First-principles data

[r²SCAN] RaCa2MgSi2O8 (P-3): calculated min. direct gap (incl. SOC) = 5.86 eV